First-principles data

Q: What does r²SCAN give for Ir$_{5}$Pd in Cmmm, No. 65?
A: The PDOS(E$_{F}$) of iridium 5d orbitals per eV per atom of Ir is 1.12 and the PDOS(E$_{F}$) of palladium 4d orbitals per eV per atom of Pd is 0.66.

Q: What does r²SCAN give for LaZr2F11 in Ibam?
A: The F 2p orbital occupancy per atom is 5.5 and the fluorine 2p band centre (filled states only, valence band top at zero) is -1.46 eV.

Task: estimate the r²SCAN+rVV10 result for a-In$_{8}$Sb$_{7}$Te$_{61}$Se$_{24}$ (remark: a learned potential made the glass).
Answer: ρ 5.639 g/cm3, Young's modulus (Y) 21.126 GPa, mean coordination number ⟨r⟩ 2.563, bond length averaged over all bonds 2.769 Å and formation energy -0.047 eV per atom

Q: What does r²SCAN give for Zr$_{5}$Al in Cmmm, No. 65 (at the lattice parameters of Zr$_{5}$In)?
A: The average nearest-neighbor distance is 3.150 Å and the average nearest-neighbor distance at the 12-coordinate Al site is 3.155 Å.